Simulation summary

Ba2FeO6Y (Fm-3m, cubic) / r2SCAN+U / Bader volume averaged over Ba sites: 21.6 Å3 / Bader volume averaged over Y sites: 11.7 Å3 / Bader volume averaged over Fe sites: 6.3 Å3 / Bader volume averaged over O sites: 12.8 Å3
O2Zr (Pca2_1, orthorhombic), Al at the Zr position, in the growth that favours it most / r2SCAN with HSE06 band edges (remark: further charges may be stable) / ΔEf(q = +1) with the Fermi energy at the VBM: 1.40 eV / ΔEf(q = 0) with the Fermi energy at the VBM: 2.70 eV / ΔEf(q = -1) with the Fermi energy at the VBM: 3.84 eV
CrPaS4 (C2/c, monoclinic) / DFT-r2SCAN / electron effective mass at 15° from the normal to the bc plane: 1.9 mₑ / me* along b: 4.1 mₑ / electron effective mass at 15° from the c axis: 10 mₑ
MoSeTe (R3m, rhombohedral) / r2SCAN+rVV10 / cell volume per atom: 23.1 Å³/atom
GeMgV (P4/nmm, tetragonal) / r2SCAN+D3(BJ) / D(E) averaged from about 0.4 eV below to about 0.4 eV above EF: 0.515 states/eV per atom
AlIr2Y2 (Immm, orthorhombic) / DFT-r2SCAN / unscreened plasma frequency: 3.49 eV / root-mean-square Fermi velocity: 4.60 ×10⁵ m/s / bulk resistivity × electron mean free path: 20.7 ×10⁻¹⁶ Ω m² / lowest free-carrier plasma energy: 2.37 eV / Drude plasma energy (maximum over directions): 4.87 eV / ρ × λ (best axis): 12.2 ×10⁻¹⁶ Ω m²
BaNiRhSr (R3m, rhombohedral) / r2SCAN+rVV10 / magnetization M: 0.15 μB/atom
KEuAg2Te4 (P4mm) / r2SCAN+rVV10 / magnetic polarization J: 0.35 T / DOS spin polarization at EF: 82 %